Computed values

When Cd2CuLuSe4 in P3m1 (temperature: 300, carriers: electrons, doping: 19) is calculated with r2SCAN meta-GGA, the electron drift mobility along the second-best axis at room temperature from AMSET is 276 cm2/V·s, the relative contribution of polar optical phonons to electron scattering in the pure crystal at room temperature is 98 %, the polar optical phonon scattering rate of electrons in the pure crystal at room temperature is 39.2 per ps, the n-type electrical conductivity from AMSET at a carrier density of 10¹⁹ cm⁻³ and T = 300 K is 525 S/cm, the electron deformation potential is 3.9 eV and the ε∞ (AMSET input) is 7.4.